First-principles data

Within r2SCAN+rVV10, KScSe2 (space group R-3m) is found to have an electrons per atom (filled shells, K 3p) of 6.0, a band centre from the valence band top (filled shells, K 3p) of -13.58 eV, an electrons per atom (filled shells, Sc 3d) of 1.6, an electrons per atom (filled shells, Se 4p) of 5.0 and a band centre from the valence band top (filled shells, Se 4p) of -1.98 eV. Within DD-RSH-CAM, an Er-on-Cu antisite in orthorhombic ErCuS2 (erbium copper sulfide) (space group No. 62) (remark: 4f levels left out) is found to have a transition level above valence band (+2/+1) of 2.35 eV, a transition level below conduction band (+2/+1) of 0.71 eV, a transition level above valence band (+1/0) of 2.60 eV, a transition level below conduction band (+1/0) of 0.46 eV, a transition level above valence band (0/-1) of 2.90 eV and a transition level below conduction band (0/-1) of 0.16 eV. HfPN3 (space group C2/c) was studied in r2SCAN meta-GGA, where its elastic constant (C44) equals 158 GPa, its elastic constant (C55) equals 99.2 GPa, its elastic constant (C66) equals 125 GPa, its elastic constant (C15) equals 36.8 GPa, its elastic constant (C25) equals -16.5 GPa and its elastic constant (C35) equals 76.5 GPa. Within r2SCAN with spin–orbit coupling, electron transport in ordered HfSe0.5S1.5 (space group #164) (remark: The undoped crystal's own electrons and holes change the coefficient by 10 μV/K or more up to 10¹⁸ per cm³ at 900 K, and the second set's often at heavier doping and lower temperature too. Those values hang on the gap, and on giving electrons and holes the same relaxation time. r2SCAN usually makes a gap too narrow. HSE06 gives these bands a gap of 1.44 eV) is found to have a highest power factor over relaxation time (300 K) of 15 ×10¹⁰ W/(m K² s), a highest power factor over relaxation time (600 K) of 48 ×10¹⁰ W/(m K² s) and a highest power factor over relaxation time (900 K) of 82 ×10¹⁰ W/(m K² s).